Computed values

Y₂C electride (R3̄m, No. 166) / r2SCAN / unit cell volume (hexagonal axes, 9 atoms): 208.4 Å³
orthorhombic Ni₂RhGe₃ (Cmmm, No. 65) / r2SCAN / cell volume V (24 atoms): 353.0 Å³
monoclinic Sn₄PbHgSe₆ (C2/m, No. 12) / r2SCAN / unit-cell volume (Z = 2): 648.1 Å³
Zn3HgSe2Te2 (Cm) / r2SCAN / unit cell volume: 867.1 Å³ / number of formula units Z: 4
tetragonal CaSc₂Se₄ (I422, No. 97) / PBEsol / cell volume V (14 atoms): 364.0 Å³
rock-salt CsH (Fm-3m) / vdW-DF2 / volume of the conventional unit cell: 268.7 Å³ / number of atoms in the cell: 8
BaPdSb (P-6m2) / r2SCAN / unit cell volume: 90.50 Å³ / number of atoms in the cell: 3
tetragonal WTeO₆ (P4/mmm, No. 123) / PET-OMat-S (machine-learned potential) / unit cell volume (Z = 1): 113.3 Å³